Computed values

Formula	Space group	Theory	Result
Ag₂CdSiS₃Te	Cm	PBEsol	volume of the unit cell 373.7 Å³; number of formula units Z 2
CsAsF6	R-3m	PBE	cell volume (hexagonal axes, 24 atoms) 461.5 Å³; volume per atom 19.23 Å³
ZnTaN2	P-6m2	WC	volume of the conventional unit cell (Z = 1) 42.08 Å³
V₅S₂	I4/mmm	r2SCAN+D3(BJ)	volume of the conventional unit cell 192.4 Å³; number of atoms in the cell 14